We ran PBEsol on SnSiO4 in P2 and found that its volume of the conventional unit cell is 267.4 Å³, its number of formula units Z is 3 and its volume per atom is 14.86 Å³.